Simulation summary

* GaNi7As2 (space group I4/mmm, tetragonal): PET-OMat-S (machine-learned potential) Voigt–Reuss–Hill shear modulus 52.42 GPa, Hill Young's modulus E_H 141.9 GPa, elastic constant C11 206.2 GPa, elastic constant C12 122.8 GPa, elastic constant C13 149.8 GPa, elastic constant C33 194.9 GPa
* Bi2PbK2 (space group Ibam, orthorhombic): PET-MAD-S 1.6 (machine-learned potential) Voigt–Reuss–Hill shear modulus 6.52 GPa, Hill Young's modulus E_H 16.69 GPa, highest Γ-point phonon frequency of the simulation cell 132.8 1/cm, Poisson's ratio ν_H in the Hill approximation 0.280, longitudinal acoustic velocity (polycrystalline average) 2.025 km/s, polycrystalline transverse sound velocity 1.119 km/s
* Be4TeS3 (space group Pm, monoclinic): MACE-MPA-0+D3(BJ) (machine-learned potential) Voigt–Reuss–Hill shear modulus 20.61 GPa, Hill Young's modulus E_H 51.14 GPa, highest Γ-point phonon frequency of the simulation cell 577.3 1/cm, BeTe–BeS mixing energy (R-3m endmembers as reference) 53.93 meV/atom, Poisson's ratio ν_H in the Hill approximation 0.241
* Au9Pt2Li (space group P-3m1, trigonal): MACE-MPA-0 (machine-learned potential) Voigt–Reuss–Hill shear modulus 30.41 GPa, Hill Young's modulus E_H 84.85 GPa, elastic constant C11 190.8 GPa, elastic constant C12 118.1 GPa, elastic constant C13 103.9 GPa, elastic constant C33 180.5 GPa
* Al2CuPt2Zr3Mg (space group Amm2, orthorhombic): PET-OMat-S (machine-learned potential) Voigt–Reuss–Hill shear modulus 58.89 GPa, Hill Young's modulus E_H 152.6 GPa, Poisson's ratio ν_H in the Hill approximation 0.295, longitudinal acoustic velocity (polycrystalline average) 4.948 km/s, polycrystalline transverse sound velocity 2.667 km/s, Debye temperature derived from elastic moduli 338.5 K
* ZrInN2 (space group Imma, orthorhombic): MACE-MPA-0 (machine-learned potential) Voigt–Reuss–Hill shear modulus 62.15 GPa, Hill Young's modulus E_H 164.1 GPa, highest Γ-point phonon frequency of the simulation cell 380.7 1/cm, energy difference ΔE with respect to the P4/mmm ordered configuration 32.76 meV/atom, Poisson's ratio ν_H in the Hill approximation 0.320, longitudinal acoustic velocity (polycrystalline average) 5.566 km/s
* Ti2NiCo6Si2 (space group P3m1, trigonal): SevenNet-l3i5 (machine-learned potential) Voigt–Reuss–Hill shear modulus 46.80 GPa, Hill Young's modulus E_H 128.6 GPa, elastic constant C11 259.4 GPa, elastic constant C12 174.2 GPa, elastic constant C13 101.2 GPa, elastic constant C33 264.2 GPa
* Sc2CAs (space group P6_3/mmc, hexagonal): SevenNet-l3i5 (machine-learned potential) Voigt–Reuss–Hill shear modulus 63.37 GPa, Hill Young's modulus E_H 160.8 GPa, elastic constant C11 186.8 GPa, elastic constant C12 81.79 GPa, elastic constant C13 78.53 GPa, elastic constant C33 189.8 GPa
* Ti3Y (space group Cmcm, orthorhombic): PET-OMat-S (machine-learned potential) Voigt–Reuss–Hill shear modulus 29.28 GPa, Hill Young's modulus E_H 77.45 GPa, Poisson's ratio ν_H in the Hill approximation 0.322, longitudinal acoustic velocity (polycrystalline average) 4.874 km/s, polycrystalline transverse sound velocity 2.495 km/s, Debye temperature derived from elastic moduli 303.9 K
* sodium digermanate (space group C2/m, monoclinic): GGA-PBEsol Voigt–Reuss–Hill shear modulus 25.49 GPa, Hill Young's modulus E_H 67.63 GPa, Poisson's ratio ν_H in the Hill approximation 0.327, longitudinal acoustic velocity (polycrystalline average) 5.110 km/s, polycrystalline transverse sound velocity 2.594 km/s
* InHg2AgS4 (space group I-42m, tetragonal): GGA-PBEsol Voigt–Reuss–Hill shear modulus 15.90 GPa, Hill Young's modulus E_H 43.94 GPa, elastic constant C11 73.56 GPa, elastic constant C12 56.16 GPa, elastic constant C13 55.87 GPa, elastic constant C33 72.83 GPa
* MgPb3S3Se (space group R3m, rhombohedral): PET-MAD-S 1.6 (machine-learned potential) Voigt–Reuss–Hill shear modulus 27.76 GPa, Hill Young's modulus E_H 71.84 GPa, elastic constant C11 85.10 GPa, elastic constant C12 39.36 GPa, elastic constant C13 45.04 GPa, elastic constant C33 95.75 GPa
* VRu7 (space group Fm-3m), on the lattice of VNi7: MACE-MPA-0 (machine-learned potential) Voigt–Reuss–Hill shear modulus 262.5 GPa, Hill Young's modulus E_H 709.1 GPa, elastic constant C11 1044 GPa, elastic constant C12 663.4 GPa, elastic constant C44 325.7 GPa, Poisson's ratio ν_H in the Hill approximation 0.350
* Ag3Au2Mg3 (space group P-62m, hexagonal): SevenNet-0 (machine-learned potential) Voigt–Reuss–Hill shear modulus 19.43 GPa, Hill Young's modulus E_H 53.19 GPa, elastic constant C11 110.7 GPa, elastic constant C12 67.65 GPa, elastic constant C13 54.79 GPa, elastic constant C33 67.30 GPa
* Sr2SI2 (space group R-3m, rhombohedral): SevenNet-0+D3(BJ) (machine-learned potential) Voigt–Reuss–Hill shear modulus 8.38 GPa, Hill Young's modulus E_H 21.95 GPa, elastic constant C11 42.01 GPa, elastic constant C12 15.20 GPa, elastic constant C13 10.46 GPa, elastic constant C33 24.22 GPa
* Al2PtSc6 (space group P-62m, hexagonal): MACE-MPA-0 (machine-learned potential) Voigt–Reuss–Hill shear modulus 29.63 GPa, Hill Young's modulus E_H 77.03 GPa, elastic constant C11 100.7 GPa, elastic constant C12 45.43 GPa, elastic constant C13 50.02 GPa, elastic constant C33 86.07 GPa
* CdHg2Zn2Se5 (space group R3m): PET-OMat-S (machine-learned potential) Voigt–Reuss–Hill shear modulus 17.87 GPa, Hill Young's modulus E_H 47.52 GPa, elastic constant C11 68.79 GPa, elastic constant C12 35.17 GPa, elastic constant C13 31.49 GPa, elastic constant C33 85.66 GPa
* Ni7Fe (space group P-6m2, hexagonal): MACE-MPA-0 (machine-learned potential) Voigt–Reuss–Hill shear modulus 88.33 GPa, Hill Young's modulus E_H 231.6 GPa, elastic constant C11 337.5 GPa, elastic constant C12 158.4 GPa, elastic constant C13 118.3 GPa, elastic constant C33 374.4 GPa
* AlPdBaSi2 (space group I4mm, tetragonal): PET-OMAD-S (machine-learned potential) Voigt–Reuss–Hill shear modulus 38.42 GPa, Hill Young's modulus E_H 98.69 GPa, elastic constant C11 123.3 GPa, elastic constant C12 46.90 GPa, elastic constant C13 56.74 GPa, elastic constant C33 119.1 GPa
* AgCaO2 (space group C2/m, monoclinic): GGA-PBEsol Voigt–Reuss–Hill shear modulus 45.33 GPa, Hill Young's modulus E_H 118.8 GPa, Poisson's ratio ν_H in the Hill approximation 0.310, longitudinal acoustic velocity (polycrystalline average) 5.381 km/s, polycrystalline transverse sound velocity 2.823 km/s, Debye temperature derived from elastic moduli 398.4 K
* PtCaBa (space group P4/nmm, tetragonal): GGA-PBEsol Voigt–Reuss–Hill shear modulus 13.69 GPa, Hill Young's modulus E_H 36.67 GPa, elastic constant C11 57.05 GPa, elastic constant C12 22.38 GPa, elastic constant C13 32.44 GPa, elastic constant C33 53.89 GPa
* AlBiPAs (space group Cc, monoclinic): GGA-PBEsol Voigt–Reuss–Hill shear modulus 22.54 GPa, Hill Young's modulus E_H 57.97 GPa, Poisson's ratio ν_H in the Hill approximation 0.286, longitudinal acoustic velocity (polycrystalline average) 3.574 km/s, polycrystalline transverse sound velocity 1.956 km/s, Debye temperature derived from elastic moduli 224.8 K
* Nb4Cu3 (space group P6/mmm): MACE-MPA-0 (machine-learned potential) Voigt–Reuss–Hill shear modulus 61.48 GPa, Hill Young's modulus E_H 164.5 GPa, elastic constant C11 251.6 GPa, elastic constant C12 136.8 GPa, elastic constant C13 107.1 GPa, elastic constant C33 319.1 GPa
* PdMoTi2 (space group P4/mmm, tetragonal): MACE-MPA-0 (machine-learned potential) Voigt–Reuss–Hill shear modulus 52.92 GPa, Hill Young's modulus E_H 142.5 GPa, elastic constant C11 249.2 GPa, elastic constant C12 110.6 GPa, elastic constant C13 106.5 GPa, elastic constant C33 243.8 GPa